Computed values

[r²SCANh] tetragonal ZnCN2 (I-42d): volume of the unit cell = 121.4 Å³, number of atoms in the cell = 16
[PBEsol] hexagonal Hf3Co2Ag3 (P-62m): volume of the unit cell = 132.0 Å³, number of atoms in the cell = 8
[PBE] monoclinic Ga2AlAs3 (Cm): volume of the unit cell (24 atoms) = 572.5 Å³
[r²SCAN] CaGeSeO6 (P312): volume of the unit cell (Z = 1) = 104.4 Å³
[SevenNet-l3i5 (machine-learned potential)] monoclinic Mg2ZnAl2Si3N8 (Pm): volume of the unit cell = 172.7 Å³, number of atoms in the cell = 16
[PBE] tetragonal KLaCr2O6 (P4/mmm): volume of the unit cell (Z = 1) = 114.0 Å³
[r²SCAN] BaNiC (C2/m): volume of the unit cell = 236.4 Å³, number of formula units Z = 4, volume per atom = 19.70 Å³
[PBEsol] monoclinic Sr2NbRuO6 (C2/m): volume of the unit cell (20 atoms) = 246.9 Å³
[rigid-ion Morse (force field)] orthorhombic BaMgO2 (Pnma): volume of the unit cell (16 atoms) = 252.4 Å³
[optB86b-vdW] tetragonal TaMoC2 (P4/mmm): volume of the unit cell = 42.98 Å³, number of formula units Z = 1
[PBEsol] orthorhombic FeRhNi4 (Amm2): volume of the unit cell = 133.9 Å³, number of formula units Z = 2
[PET-OMat-S (machine-learned potential)] monoclinic Te (C2/m): volume of the unit cell = 201.6 Å³, number of atoms in the cell = 6
[vdW-DF2] orthorhombic CSe (Pnma): volume of the unit cell = 248.7 Å³, number of atoms in the cell = 8, volume per atom = 31.08 Å³
[PET-OMAD-S (machine-learned potential)] rock-salt InN (Fm-3m): volume of the unit cell = 100.6 Å³, number of atoms in the cell = 8
[revPBE] tetragonal Si3C2Ge (I-4m2): volume of the unit cell = 171.2 Å³, number of formula units Z = 2
[PBEsol] rhombohedral ZrTiC2 (R-3m): volume of the unit cell (hexagonal axes) = 136.1 Å³, number of formula units Z = 3
[PBE] tetragonal Mn3Co3Ni4 (P4mm): volume of the unit cell = 109.8 Å³, number of formula units Z = 1
[LDA] Nb4Ru (R-3m): volume of the unit cell (hexagonal axes, 15 atoms) = 242.0 Å³
[r²SCAN+rVV10] trigonal NbMoTe3I (P3m1): volume of the unit cell (Z = 1) = 160.3 Å³, volume per atom = 26.72 Å³
[optB88-vdW] PbFeO(BO3) (Pnma): volume of the unit cell (28 atoms) = 346.1 Å³
[PBEsol] chalcopyrite CdGeAs2: volume of the unit cell = 399.5 Å³, number of atoms in the cell = 16
[r²SCAN] monoclinic Ge5C7 (Cm): volume of the unit cell (Z = 2) = 295.2 Å³
[HSE06] LaAuZn (Pnma): volume of the unit cell = 276.8 Å³, number of formula units Z = 4
[r²SCAN] CaSb2 (P21/m): volume of the unit cell (Z = 2) = 176.3 Å³, volume per atom = 29.39 Å³